First-principles data

r2SCAN with HSE06 band edges run on BaInGaF6 (P3m1), O on F's site, site 3d at 0.83 0.17 0.47 finished: zero phonon line (electron capture at charge 0) = 3.40 eV, relaxation energy (electron capture at charge 0) = 1.77 eV, mean phonon energy (electron capture at charge 0) = 38 meV, lower bound on the Huang Rhys factor (electron capture at charge 0) = 46.8, classical barrier to nonradiative capture (electron capture at charge 0) = 0.38 eV, emission peak if radiative (electron capture at charge 0) = 1.63 eV
r2SCAN with HSE06 band edges run on high-pressure clinoenstatite (magnesium metasilicate) (C2/c, monoclinic), chlorine atom occupying an oxygen lattice site, 8f (0.12, 0.27, 0.13) (remark: further charges may be stable) finished: zero phonon line (hole capture at charge -1) = 5.45 eV, relaxation energy (hole capture at charge -1) = 1.96 eV, mean phonon energy (hole capture at charge -1) = 87 meV, lower bound on the Huang Rhys factor (hole capture at charge -1) = 22.4, classical barrier to nonradiative capture (hole capture at charge -1) = 1.55 eV, emission peak if radiative (hole capture at charge -1) = 3.49 eV
r2SCAN with HSE06 band edges run on zinc-blende GeSi (F-43m, cubic), iron atom occupying a silicon lattice site (remark: further charges may be stable) finished: zero phonon line (hole capture at charge -1) = 0.68 eV, relaxation energy (hole capture at charge -1) = 0.10 eV, mean phonon energy (hole capture at charge -1) = 28 meV, lower bound on the Huang Rhys factor (hole capture at charge -1) = 3.5, classical barrier to nonradiative capture (hole capture at charge -1) = 0.89 eV, emission peak if radiative (hole capture at charge -1) = 0.58 eV
DD-RSH-CAM run on ceria (CeO2) (Fm-3m), interstitial Cr finished: zero phonon line (electron capture at charge +4) = 3.59 eV, relaxation energy (electron capture at charge +4) = 1.29 eV, mean phonon energy (electron capture at charge +4) = 70 meV, lower bound on the Huang Rhys factor (electron capture at charge +4) = 18.4, classical barrier to nonradiative capture (electron capture at charge +4) = 1.03 eV, emission peak if radiative (electron capture at charge +4) = 2.30 eV
r2SCAN with HSE06 band edges run on Pt2SiSnTi2 (Pm, monoclinic), nitrogen atom occupying a silicon lattice site, crystallographic site 1a located at 0.25, 0, 0.24 (remark: further charges may be stable) finished: zero phonon line (hole capture at charge -2) = 0.74 eV, relaxation energy (hole capture at charge -2) = 0.10 eV, mean phonon energy (hole capture at charge -2) = 30 meV, lower bound on the Huang Rhys factor (hole capture at charge -2) = 3.4, classical barrier to nonradiative capture (hole capture at charge -2) = 0.98 eV, emission peak if radiative (hole capture at charge -2) = 0.63 eV
r2SCAN with HSE06 band edges run on As2H4NO7Sc (P2_1/c, monoclinic), silicon atom occupying an arsenic lattice site, Wyckoff 4e, x = 0.13, y = 0.59, z = 0.83 (remark: The perfect crystal gains by a distortion that a defect or a carrier set off in another calculation, so it is probably unstable at 0 K, and these numbers are for the undistorted form) finished: zero phonon line (electron capture at charge 0) = 4.32 eV, relaxation energy (electron capture at charge 0) = 1.26 eV, mean phonon energy (electron capture at charge 0) = 77 meV, classical barrier to nonradiative capture (electron capture at charge 0) = 1.85 eV, emission peak if radiative (electron capture at charge 0) = 3.05 eV, emission width at 300 K (electron capture at charge 0) = 0.77 eV
r2SCAN with HSE06 band edges run on β-yttrium fluoride, magnesium atom occupying an yttrium lattice site (remark: further charges may be stable) finished: zero phonon line (electron capture at charge 0) = 7.67 eV, relaxation energy (electron capture at charge 0) = 2.73 eV, mean phonon energy (electron capture at charge 0) = 55 meV, lower bound on the Huang Rhys factor (electron capture at charge 0) = 50.0, classical barrier to nonradiative capture (electron capture at charge 0) = 2.23 eV, emission peak if radiative (electron capture at charge 0) = 4.94 eV
r2SCAN+rVV10 with HSE06 band edges run on Al2Mg2S5 (P-3m1, trigonal), aluminum vacancy (remark: further charges may be stable) finished: zero phonon line (hole capture at charge -2) = 1.49 eV, classical barrier to nonradiative capture (hole capture at charge -2) = 0.04 eV